{"compound": "TiBiAl2O6", "space_group": "R3, no. 146", "method": "GGA-PBE", "unit cell volume (hexagonal axes) [Å³]": 318.2, "number of atoms in the cell": 30}